Calculated properties

- RbCuF3 (Pm-3m): r²SCAN magnetic moment 1.0 μB per formula unit